| crystal | symmetry | functional | Δn | optical refractive index | observed |
|---|---|---|---|---|---|
| hexagonal GeSb2Te4 | R-3m | r²SCAN, of the electrons alone | 1.652 | 6.558 | GeSb2Te4 (rock salt, Fm-3m): refractive index 3.6 (film, at 650 nm) |
| HgNbO₃ | P3̄1m | r²SCAN, of the electrons alone | 0.192 | 2.231 | - |